Simulation summary

[r²SCAN+rVV10] BaC2F2O6Pb2 (#166): lattice vibrational entropy at 50 K = 47 J/(mol K), lattice vibrational entropy at 100 K = 124 J/(mol K), lattice vibrational entropy at 200 K = 247 J/(mol K), lattice vibrational entropy at 298 K = 334 J/(mol K), lattice vibrational entropy at 600 K = 516 J/(mol K), lattice vibrational entropy at 1000 K = 667 J/(mol K)
[r²SCAN] Ca2O4Pb (#55): lattice vibrational entropy at 50 K = 9.1 J/(mol K), lattice vibrational entropy at 100 K = 35.7 J/(mol K), lattice vibrational entropy at 200 K = 98.0 J/(mol K), lattice vibrational entropy at 298 K = 151.2 J/(mol K), lattice vibrational entropy at 600 K = 261.1 J/(mol K), lattice vibrational entropy at 1000 K = 347.2 J/(mol K)
[r²SCAN] AlSi2Zr2 (#71): energy above hull (E_hull) = 4 meV/atom, crystal binding energy relative to isolated atoms = 5.65 eV/atom, density of states at the Fermi level = 0.41 per eV per atom, bare Sommerfeld coefficient = 4.80 mJ/(mol K²), volumetric mass density = 5.14 g/cm3
[r²SCAN] BInNb2 (#166): energy above hull (E_hull) = 73 meV/atom, crystal binding energy relative to isolated atoms = 5.79 eV/atom, density of states at the Fermi level = 0.23 per eV per atom, bare Sommerfeld coefficient = 2.12 mJ/(mol K²), volumetric mass density = 7.82 g/cm3
[PBEsol+DMFT] Fe6PtNi (Fm-3m), +2.25% biaxial strain in the (110) plane: electronic heat capacity coefficient = 169.60 mJ/(mol K²)
[r²SCAN+U] AsBiCoO5 (#2): constant-volume heat capacity at 50 K = 31.2 J/(mol K), constant-volume heat capacity at 100 K = 72.0 J/(mol K), constant-volume heat capacity at 200 K = 124.8 J/(mol K), constant-volume heat capacity at 298 K = 152.8 J/(mol K), constant-volume heat capacity at 600 K = 184.0 J/(mol K), constant-volume heat capacity at 1000 K = 193.6 J/(mol K)
[r²SCAN] AgAu2La (#225): energy above hull (E_hull) = 43 meV/atom, crystal binding energy relative to isolated atoms = 4.03 eV/atom, density of states at the Fermi level = 0.36 per eV per atom, bare Sommerfeld coefficient = 3.40 mJ/(mol K²), volumetric mass density = 11.76 g/cm3, formation energy with SOC = -0.608 eV/atom
[r²SCAN] Hf3SnC2 (P63/mmc): energy above hull (E_hull) = 0.0 meV/atom, crystal binding energy relative to isolated atoms = 7.21 eV/atom, density of states at the Fermi level = 0.26 per eV per atom, bare Sommerfeld coefficient = 3.60 mJ/(mol K²), volumetric mass density = 11.94 g/cm3, formation energy with SOC = -0.949 eV/atom; vs experiment: density 12.3 g/cm³ (theoretical density from lattice parameters)
[r²SCAN] BaAl4 (I4/mmm): constant-volume heat capacity at 50 K = 29.5 J/(mol K), constant-volume heat capacity at 100 K = 69.0 J/(mol K), constant-volume heat capacity at 200 K = 104.0 J/(mol K), constant-volume heat capacity at 298 K = 114.5 J/(mol K), constant-volume heat capacity at 600 K = 122.0 J/(mol K), constant-volume heat capacity at 1000 K = 123.5 J/(mol K)
[GGA-PBEsol] Au2CdSiTe4 (I-42m): lowest optical-branch frequency at the BZ center (negative for an imaginary mode) = 18.37 cm^-1, mean linear thermal expansivity at 300 K = 4.325 ppm/K, heat-capacity-weighted average of the mode Grüneisen parameters at 300 K = 0.538, constant-pressure heat capacity at 300 K = 192.08 J/(mol K), entropy at 298.15 K = 375.68 J/(mol K)
[PBEsol+DMFT] AlCV2 MAX phase (#194), +0.75% biaxial strain in the (10-10) plane: electronic heat capacity coefficient = 7.508 mJ/(mol K²); vs experiment: unstrained AlCV2 (MAX phase, P63/mmc): Sommerfeld coefficient 9.08 mJ/(mol K²) (low-temperature heat capacity)
[PBEsol+DMFT at 600 K with a fixed double counting] CHfMnV (#107), double counting: fixed, bands: pbesol, kelvin: 600: magnetic-ion contribution to the states at the poorer edge of the DMFT gap (0 if there is no gap or a wide band sets it) = 0.00 %, electronic heat capacity coefficient by DMFT = 3.2 mJ/(mol K²)
[r²SCAN] Fe4Ge4Hf3 (#71): energy above hull (E_hull) = 57 meV/atom, crystal binding energy relative to isolated atoms = 5.25 eV/atom, density of states at the Fermi level = 0.41 per eV per atom, bare Sommerfeld coefficient = 10.7 mJ/(mol K²), volumetric mass density = 10.28 g/cm3, formation energy with SOC = -0.410 eV/atom
[PBEsol+DMFT] La2PdRh (#6): electronic heat capacity coefficient = 6.088 mJ/(mol K²)
[r²SCAN] Y3RuGe3 (C2/m): energy above hull (E_hull) = 0.0 meV/atom, crystal binding energy relative to isolated atoms = 5.24 eV/atom, density of states at the Fermi level = 0.42 per eV per atom, bare Sommerfeld coefficient = 6.93 mJ/(mol K²), volumetric mass density = 6.54 g/cm3
[r²SCAN] AuAg2In (P4/mmm): lowest optical-branch frequency at the BZ center (negative for an imaginary mode) = 68.20 cm^-1, mean linear thermal expansivity at 300 K = 22.61 ppm/K, heat-capacity-weighted average of the mode Grüneisen parameters at 300 K = 3.107, constant-pressure heat capacity at 300 K = 105.12 J/(mol K), entropy at 298.15 K = 192.68 J/(mol K)
[r²SCAN] CuPdPtTi (#119): energy above hull (E_hull) = 0.0 meV/atom, crystal binding energy relative to isolated atoms = 5.28 eV/atom, density of states at the Fermi level = 0.43 per eV per atom, bare Sommerfeld coefficient = 4.08 mJ/(mol K²), volumetric mass density = 12.12 g/cm3, formation energy with SOC = -0.681 eV/atom
[r²SCAN] NiPd3Te2 (Ibam): energy above hull (E_hull) = 115 meV/atom, crystal binding energy relative to isolated atoms = 3.80 eV/atom, density of states at the Fermi level = 0.67 per eV per atom, bare Sommerfeld coefficient = 9.42 mJ/(mol K²), volumetric mass density = 9.71 g/cm3, formation energy with SOC = -0.204 eV/atom
[r²SCAN+U] CaNi2O6Te (#146): lattice vibrational entropy at 50 K = 7 J/(mol K), lattice vibrational entropy at 100 K = 37 J/(mol K), lattice vibrational entropy at 200 K = 111 J/(mol K), lattice vibrational entropy at 298 K = 179 J/(mol K), lattice vibrational entropy at 600 K = 328 J/(mol K), lattice vibrational entropy at 1000 K = 449 J/(mol K)
[r²SCAN] Rh2Cu2Zn3 (R-3m): energy above hull (E_hull) = 89 meV/atom, crystal binding energy relative to isolated atoms = 3.55 eV/atom, density of states at the Fermi level = 0.42 per eV per atom, bare Sommerfeld coefficient = 6.86 mJ/(mol K²), volumetric mass density = 9.74 g/cm3
[r²SCAN] Au3MnZn4 (#12): energy above hull (E_hull) = 76 meV/atom, crystal binding energy relative to isolated atoms = 2.58 eV/atom, density of states at the Fermi level = 0.27 per eV per atom, bare Sommerfeld coefficient = 5.12 mJ/(mol K²), volumetric mass density = 12.07 g/cm3, formation energy with SOC = -0.169 eV/atom
[r²SCAN] V3Ru2Pt3 (Immm): energy above hull (E_hull) = 62 meV/atom, crystal binding energy relative to isolated atoms = 5.90 eV/atom, density of states at the Fermi level = 0.80 per eV per atom, bare Sommerfeld coefficient = 15.12 mJ/(mol K²), volumetric mass density = 13.76 g/cm3, formation energy with SOC = -0.442 eV/atom
[r²SCAN] In7Pd3 (#229): energy above hull (E_hull) = 0.0 meV/atom, crystal binding energy relative to isolated atoms = 3.37 eV/atom, density of states at the Fermi level = 0.17 per eV per atom, bare Sommerfeld coefficient = 3.9 mJ/(mol K²), volumetric mass density = 8.69 g/cm3
[GGA-PBEsol] CrB-type BTa: lowest optical-branch frequency at the BZ center (negative for an imaginary mode) = 171.6 cm^-1, mean linear thermal expansivity at 300 K = 4.716 ppm/K, heat-capacity-weighted average of the mode Grüneisen parameters at 300 K = 1.539, constant-pressure heat capacity at 300 K = 37.60 J/(mol K), entropy at 298.15 K = 37.48 J/(mol K); vs experiment: heat capacity 47.34 J/(mol K) (CrB type)
[PBEsol+DMFT] Fe2LuSi2(100) (#139), 5.8 Å film: electronic heat capacity coefficient = 31.895 mJ/(mol K²)
[PBEsol, harmonic] NiSbAs (Pmn21), element: Sb: edge ratio ν_high/ν_low of the lowest-frequency vibrational band gap calculated with PBEsol (1 if no gap opens) = 1.06, ZPE (PBEsol) = 31.3 meV/atom, vibrational contribution to the entropy at T = 298 K from DFT-PBEsol = 99.3 J/(mol K), normalized first moment of the Sb partial phonon DOS (PBEsol) = 130 cm^-1, mean force constant of Sb (PBEsol) = 140 N/m, single-axis r.m.s. vibration amplitude of antimony at 0 K calculated with the PBEsol functional = 0.0357 Å
[r²SCAN+U+rVV10] Cl7IMn3 (#8): energy above hull (E_hull) = 133 meV/atom, density of states at the Fermi level = 0.18 per eV per atom, bare Sommerfeld coefficient = 4.6 mJ/(mol K²), volumetric mass density = 3.27 g/cm3, formation energy with SOC = -1.241 eV/atom
[r²SCAN+rVV10] HfZr2S6 (C2/m): constant-volume heat capacity at 50 K = 45.0 J/(mol K), constant-volume heat capacity at 100 K = 109.8 J/(mol K), constant-volume heat capacity at 200 K = 180.0 J/(mol K), constant-volume heat capacity at 298 K = 202.5 J/(mol K), constant-volume heat capacity at 600 K = 218.7 J/(mol K), constant-volume heat capacity at 1000 K = 222.3 J/(mol K)
[r²SCAN] AuPt6W (#123): energy above hull (E_hull) = 28 meV/atom, crystal binding energy relative to isolated atoms = 5.86 eV/atom, density of states at the Fermi level = 0.63 per eV per atom, bare Sommerfeld coefficient = 11.92 mJ/(mol K²), volumetric mass density = 20.72 g/cm3, formation energy with SOC = -0.157 eV/atom
[r²SCAN] Y2Mg7 (Cmcm): energy above hull (E_hull) = 0.0 meV/atom, crystal binding energy relative to isolated atoms = 2.34 eV/atom, density of states at the Fermi level = 0.59 per eV per atom, bare Sommerfeld coefficient = 12.42 mJ/(mol K²), volumetric mass density = 2.58 g/cm3
[r²SCAN] O4SiSr2 (#70): lattice vibrational entropy at 50 K = 12.6 J/(mol K), lattice vibrational entropy at 100 K = 42.0 J/(mol K), lattice vibrational entropy at 200 K = 100.8 J/(mol K), lattice vibrational entropy at 298 K = 148.4 J/(mol K), lattice vibrational entropy at 600 K = 250.6 J/(mol K), lattice vibrational entropy at 1000 K = 334.6 J/(mol K); vs experiment: O4SiSr2 (phase not stated): standard entropy 36 cal/(mol K) (298 K)
[r²SCAN] β1-AlCu3 (#225): constant-volume heat capacity at 50 K = 25.6 J/(mol K), constant-volume heat capacity at 100 K = 58.0 J/(mol K), constant-volume heat capacity at 200 K = 84.8 J/(mol K), constant-volume heat capacity at 298 K = 92.4 J/(mol K), constant-volume heat capacity at 600 K = 98.0 J/(mol K), constant-volume heat capacity at 1000 K = 99.2 J/(mol K); vs experiment: AlCu3 (phase not stated): heat capacity 96.4 J/(mol K) (298 K)